First-principles data

compound; symmetry; system; method; result; experiment
LaTh2; #166; -; DFT-r2SCAN; "density ρ 9.94 g/cc; energy relative to the most stable decomposition products 12 meV per atom; atomization energy per atom 5.26 eV/atom; DOS at E_F 1.25 per eV per atom"; -
Sc2Fe3Al; P63/mmc; -; DFT-r2SCAN; "density ρ 5.15 g/cc; energy relative to the most stable decomposition products 10 meV per atom; atomization energy per atom 4.53 eV/atom; DOS at E_F 0.67 per eV per atom"; -
MoSe2O7; #1; -; DFT-r2SCAN; "density ρ 4.10 g/cc; energy relative to the most stable decomposition products 45 meV per atom; atomization energy per atom 4.26 eV/atom"; -
Ti3Nb3Sb2; #155; -; DFT-PBE; "density ρ 7.61 g/cc; atomization energy per atom 5.61 eV/atom; DOS at E_F 1.31 per eV per atom"; -
Rb2LiH2(BH4); #115; -; DFT-r2SCAN; "density ρ 2.20 g/cc; energy relative to the most stable decomposition products 68 meV per atom; atomization energy per atom 2.68 eV/atom"; -
silver chromium diselenide; #160; -; DFT-r2SCAN; "density ρ 6.23 g/cc; energy relative to the most stable decomposition products -9 meV per atom; atomization energy per atom 3.43 eV/atom"; -
iridium; -; -1.5% biaxial strain in the (001) plane; DFT-PBEsol; "density ρ 23.13 g/cc; avg. NN distance r_NN 2.668 Å; shortest Ir–neighbor distance in the first coordination shell 2.668 Å; longest Ir bond length in the first coordination shell 2.705 Å; lattice strain Δd/d_0 of the (001) planes 1.241 %"; unstrained Ir (fcc, Fm-3m): density 22.5 g/cm³ (293 K)
Mo2Si4O7(PO4)4; #2; -; r²SCAN+U; "density ρ 2.89 g/cc; energy relative to the most stable decomposition products 7 meV per atom"; -
LaMnO3; Pnma; -; r²SCAN+rVV10; "density ρ 6.75 g/cc; atomization energy per atom 6.33 eV/atom; DOS at E_F 0.10 per eV per atom"; density 6.84 g/cm³, cohesive energy 6.084 eV per atom (perovskite)
VWPt2; I-4m2; no spin; DFT-r2SCAN; "density ρ 17.60 g/cc; atomization energy per atom 6.25 eV/atom; DOS at E_F 1.18 per eV per atom"; -
MnV2O5; #63; -; DFT-PBE; "density ρ 3.69 g/cc; energy relative to the most stable decomposition products 24 meV per atom; atomization energy per atom 5.91 eV/atom"; -
sodium gallium hydride; #63; -; DFT-r2SCAN; "density ρ 2.06 g/cc; energy relative to the most stable decomposition products -32 meV per atom; atomization energy per atom 2.37 eV/atom"; -
cubic cesium perchlorate; #216; -; DFT-r2SCAN; "density ρ 3.14 g/cc; atomization energy per atom 2.91 eV/atom"; CsClO4 (Pnma): density 3.33 g/cm³ (277 K)
LiVTcO4; #8; -; r²SCAN+U; "density ρ 4.98 g/cc; energy relative to the most stable decomposition products -3 meV per atom"; -
UTiPN; #129; -; r²SCAN+rVV10; "density ρ 8.62 g/cc; energy relative to the most stable decomposition products 271 meV per atom; atomization energy per atom 6.20 eV/atom; DOS at E_F 0.74 per eV per atom"; -
FePd3; #139; -; DFT-r2SCAN; "density ρ 10.82 g/cc; energy relative to the most stable decomposition products 6 meV per atom; atomization energy per atom 4.39 eV/atom; DOS at E_F 0.46 per eV per atom"; -
LiGa2; #74; -; DFT-PBEsol; "density ρ 4.82 g/cc; DOS at E_F 0.23 per eV per atom"; -
Zr2CuH2; #139; -; r²SCAN+D3; "density ρ 6.71 g/cc; energy relative to the most stable decomposition products 52 meV per atom; DOS at E_F 0.66 per eV per atom"; -
CsPd5BiS2; Amm2; -; r²SCAN+rVV10; "density ρ 8.14 g/cc; energy relative to the most stable decomposition products 76 meV per atom; atomization energy per atom 4.02 eV/atom; DOS at E_F 0.36 per eV per atom"; -
Ta3SnH2; R32; -; DFT-r2SCAN; "density ρ 13.95 g/cc; energy relative to the most stable decomposition products 86 meV per atom; atomization energy per atom 5.39 eV/atom; DOS at E_F 0.30 per eV per atom"; -
La2GeI2; #164; -; DFT-PBE; "density ρ 4.85 g/cc; energy relative to the most stable decomposition products -21 meV per atom; atomization energy per atom 4.27 eV/atom"; -
cesium tin iodide; #65; -; DFT-r2SCAN; "density ρ 4.38 g/cc; energy relative to the most stable decomposition products 22 meV per atom; atomization energy per atom 2.59 eV/atom"; -
BaSc2ZrTe6; #149; -; r²SCAN+rVV10; "density ρ 4.89 g/cc; energy relative to the most stable decomposition products 54 meV per atom; atomization energy per atom 4.60 eV/atom"; -
SrCaMg4Sb4; #12; -; DFT-PBEsol; "density ρ 4.104 g/cc; avg. NN distance r_NN 2.931 Å; length of lattice vector a 17.24 Å; lattice constant b 4.680 Å; lattice constant c 8.084 Å; β (conventional cell) 118.0 deg"; -
rhombohedral lead zirconate; #161; -; DFT-r2SCAN; "density ρ 7.90 g/cc; energy relative to the most stable decomposition products 33 meV per atom; atomization energy per atom 6.12 eV/atom"; PbZrO3 (Pbam): density 8.3 g/cm³
CaIr4Be2Zn2; #139; -; DFT-r2SCAN; "density ρ 12.00 g/cc; atomization energy per atom 4.86 eV/atom; DOS at E_F 0.607 per eV per atom"; -
KLi2AuO2; #58; -; DFT-r2SCAN; "density ρ 5.59 g/cc; energy relative to the most stable decomposition products 62 meV per atom; atomization energy per atom 3.59 eV/atom"; -
Ac3AlN; #221; -; DFT-r2SCAN; "density ρ 7.96 g/cc; energy relative to the most stable decomposition products -10 meV per atom; atomization energy per atom 4.48 eV/atom; DOS at E_F 0.41 per eV per atom"; -
CsRb2LuF6; P21/c; -; DFT-r2SCAN; "density ρ 4.65 g/cc; energy relative to the most stable decomposition products 6 meV per atom; atomization energy per atom 4.73 eV/atom"; -
Sc2Al3Si2; #12; -; DFT-PBE; "density ρ 3.15 g/cc; atomization energy per atom 4.47 eV/atom; DOS at E_F 0.31 per eV per atom"; -
URhPdGaGe; #129; -; DFT-r2SCAN; "density ρ 10.77 g/cc; energy relative to the most stable decomposition products 19 meV per atom; atomization energy per atom 5.03 eV/atom; DOS at E_F 0.83 per eV per atom"; -
LuCoNi2B2; #65; -; DFT-r2SCAN; "density ρ 9.75 g/cc; energy relative to the most stable decomposition products 13 meV per atom; atomization energy per atom 5.62 eV/atom; DOS at E_F 0.32 per eV per atom"; -